Calculations on monolayer BiTeCl stacked on monolayer GaSe with r²SCAN+rVV10 yield an interlayer binding energy of 10.25 meV/Å², an interfacial distance of 3.406 Å and an interface dipole Δ of 0.029 eV.